r2SCAN+rVV10 run on amorphous Hf12.5La9.1Si9.1Ti4.2O65.2 (remark: a learned potential made the glass) finished: Cahill minimum lattice thermal conductivity at 300 K = 0.84 W/m·K, Cahill minimum lattice thermal conductivity κ_min at high temperature = 0.92 W/m·K, longitudinal speed of sound = 4.59 km s⁻¹, transverse sound speed cT = 2.40 km s⁻¹
r2SCAN+rVV10 run on amorphous Si24.9Al10.2O65 (remark: a learned potential made the glass) finished: Cahill minimum lattice thermal conductivity at 300 K = 1.1 W/m·K, Cahill minimum lattice thermal conductivity κ_min at high temperature = 1.3 W/m·K, longitudinal speed of sound = 5.97 km s⁻¹, transverse sound speed cT = 3.58 km s⁻¹
r2SCAN+rVV10 run on amorphous Ga2ZnO4 (remark: a learned potential made the glass) finished: Cahill minimum lattice thermal conductivity at 300 K = 1.0 W/m·K, Cahill minimum lattice thermal conductivity κ_min at high temperature = 1.1 W/m·K, longitudinal speed of sound = 5.24 km s⁻¹, transverse sound speed cT = 2.74 km s⁻¹
r2SCAN+rVV10 run on amorphous GeSiAsSe (atomic ratio Ge:Si:As:Se = 28:10:10:52) (remark: a learned potential made the glass; its conductivities tend to be high) finished: Cahill minimum lattice thermal conductivity at 300 K = 0.33 W/m·K, Cahill minimum lattice thermal conductivity κ_min at high temperature = 0.33 W/m·K, longitudinal speed of sound = 2.60 km s⁻¹, transverse sound speed cT = 1.48 km s⁻¹
r2SCAN+rVV10 run on amorphous Al14.2Hf13.4La9.7O62.7 (remark: a learned potential made the glass) finished: Cahill minimum lattice thermal conductivity at 300 K = 0.92 W/m·K, Cahill minimum lattice thermal conductivity κ_min at high temperature = 1.0 W/m·K, longitudinal speed of sound = 5.05 km s⁻¹, transverse sound speed cT = 2.63 km s⁻¹
r2SCAN+rVV10 run on amorphous GeSbTe (atomic ratio Ge:Sb:Te = 36:34:30) (remark: a learned potential made the glass; its conductivities tend to be high) finished: Cahill minimum lattice thermal conductivity at 300 K = 0.33 W/m·K, Cahill minimum lattice thermal conductivity κ_min at high temperature = 0.33 W/m·K, longitudinal speed of sound = 2.74 km s⁻¹, transverse sound speed cT = 1.55 km s⁻¹
r2SCAN+rVV10 run on amorphous In23Ge9.1Mg7.5O60.3 (remark: a learned potential made the glass) finished: Cahill minimum lattice thermal conductivity at 300 K = 0.92 W/m·K, Cahill minimum lattice thermal conductivity κ_min at high temperature = 1.0 W/m·K, longitudinal speed of sound = 5.03 km s⁻¹, transverse sound speed cT = 2.53 km s⁻¹
r2SCAN+rVV10 run on amorphous Ti23.3La12O64.7 (remark: a learned potential made the glass) finished: Cahill minimum lattice thermal conductivity at 300 K = 0.99 W/m·K, Cahill minimum lattice thermal conductivity κ_min at high temperature = 1.1 W/m·K, longitudinal speed of sound = 5.61 km s⁻¹, transverse sound speed cT = 2.82 km s⁻¹
r2SCAN+rVV10 run on amorphous Si18.9K11.3P7.5O62.3 (remark: a learned potential made the glass) finished: Cahill minimum lattice thermal conductivity at 300 K = 0.77 W/m·K, Cahill minimum lattice thermal conductivity κ_min at high temperature = 0.83 W/m·K, longitudinal speed of sound = 4.32 km s⁻¹, transverse sound speed cT = 2.48 km s⁻¹
r2SCAN+rVV10 run on amorphous Hf64Si36 oxide (remark: a learned potential made the glass) finished: Cahill minimum lattice thermal conductivity at 300 K = 0.90 W/m·K, Cahill minimum lattice thermal conductivity κ_min at high temperature = 0.98 W/m·K, longitudinal speed of sound = 4.48 km s⁻¹, transverse sound speed cT = 2.55 km s⁻¹